hybrid DFT (HSE06) predicts that K2CeYTe4 (P2/m) has a calculated bandgap energy of 2.08 eV.
hybrid DFT (HSE06) gives orthorhombic Au1 K1 Te3 U1 (Cmcm, No. 63) a calculated bandgap energy of 1.25 eV.
r2SCAN+rVV10 gives rhombohedral Ba1 Rh2 Sb1 (R-3m, No. 166) a calculated bandgap energy of 0.00 eV.
hybrid DFT (HSE06) predicts that tetragonal Au1 O4 Pd2 (I4_1/a, No. 88) has a calculated bandgap energy of 0.00 eV.